Simulation summary

[r2SCAN+rVV10] RbCsSiSe3 (C2/m, no. 12): formation energy = -1.16 eV per atom